First-principles data

the vanadium gallium oxide VGaO$_2$ [R$\bar{3}$m, No. 166] was studied in rMS-RPBEl (remark: doubtful: the cells may be in different spin or electronic states, so their differences needn't come from the stated change), where its unit-cell volume (hexagonal axes, 12 atoms) equals 136.7 Å³.

Ga2Hf5N3 [R-3m] was studied in r2SCAN, where its unit-cell volume (hexagonal axes) equals 438.0 Å³ and its number of atoms in the cell equals 30.